Calculated properties

- strontium metasilicate (space group P-1, #2), N_O: r²SCAN, against HSE06's band edges defect's donor level, below the conduction-band bottom 5.09 eV, depth of N's deepest level 2.49 eV, defect's acceptor level, above the valence-band top 2.49 eV